With DFT (PBEsol), we obtain for 4H-ZnS (#186) (+1% biaxial strain in the (11-20) plane, other dimensions held) a median optical transition energy of 6.079 eV, an E$_{strained}$ − E$_{unstrained}$ of 1.867 meV/atom and an average in-plane stress (tensile positive) of 1.759 GPa.

Calculations on As$_{4}$SnS$_{8}$ (#216) (at 4.5 GPa) with HSE06+BSE yield a median optical transition energy of 3.948 eV.